{"compound": "Ga5Pd", "space_group": "I4/mcm", "method": "r²SCAN", "percent change in lattice parameter a per 1% change in volume": 0.42, "percentage change in lattice constant c for a volume change of 1%": 0.16}
{"compound": "Zr2S3", "space_group": "C2/m", "method": "r²SCAN", "percent change in lattice parameter a per 1% change in volume": 0.32, "Δb/b (%) per 1% ΔV/V": 0.30, "percentage change in lattice constant c for a volume change of 1%": 0.36}